{"formula": "Al4 Ga4 In1 N10 Y1", "sg": "Pm", "xc": "SevenNet-0 (machine-learned potential)", "cell volume V [Å³]": 200.2, "number of atoms in the cell": 20}
{"formula": "TiTa4B6", "sg": "Cmmm", "xc": "r²SCAN", "cell volume V (Z = 2) [Å³]": 231.2}
{"formula": "ordered In0.5Al0.25Ga0.25P0.5As0.5", "sg": "P1", "xc": "PET-OMat-S (machine-learned potential)", "cell volume V (16 atoms) [Å³]": 399.8, "volume per atom [Å³]": 24.99}
{"formula": "Cd2 Mg2 Te5 Zn1", "sg": "R3m", "xc": "PBEsol", "cell volume V (hexagonal axes) [Å³]": 772.5, "number of formula units Z": 3}
{"formula": "Ag1 Te3 Ti1 Tl1", "sg": "P21/m", "xc": "r2SCAN+rVV10", "cell volume V [Å³]": 335.3, "number of atoms in the cell": 12}
{"formula": "baddeleyite TiO2", "xc": "MACE-MPA-0 (machine-learned potential)", "cell volume V (Z = 4) [Å³]": 119.6}
{"formula": "Rh4Cu3Ge", "sg": "I4/mmm", "xc": "r²SCAN", "cell volume V (16 atoms) [Å³]": 206.6}
{"formula": "Co3 Ir1 Si4", "sg": "R3", "xc": "PET-OMat-S (machine-learned potential)", "cell volume V (hexagonal axes, Z = 3) [Å³]": 279.0, "volume per atom [Å³]": 11.63}
{"formula": "Hg4STe3", "sg": "P3m1", "xc": "PBEsol", "cell volume V [Å³]": 259.0, "number of formula units Z": 1}
{"formula": "P1 S1 Y1 Zn1", "sg": "R-3m", "xc": "HSE06+D3", "cell volume V (hexagonal axes, 24 atoms) [Å³]": 526.0}
{"formula": "Cs2 Hf1 Mg1 Te4", "sg": "C222", "xc": "r2SCAN+rVV10", "cell volume V (16 atoms) [Å³]": 666.9, "volume per atom [Å³]": 41.68}
{"formula": "Cl5 Cu6 O8 Pb1 Se2", "sg": "C2/m", "xc": "r2SCAN+U", "cell volume V [Å³]": 1539, "number of formula units Z": 4}